Task: estimate the HSE result for MnTiSe3 (C2/m).
Answer: computed minimum direct band gap 0.58 eV

Q: What does HSE give for Ti8O15 (P1)?
A: The highest Ti on-site moment magnitude within atom-centered spheres is 0.61 μ_B.

Q: What does r²SCAN give for Rb3CeY3Se8 (R-3m)?
A: The r2SCAN band gap without spin-orbit coupling is 1.10 eV.

Task: estimate the r²SCAN result for a (100)-oriented surface of ScTi5N4 (C2/m) (top layer ScTiN2, then Ti).
Answer: work function φ 2.56 eV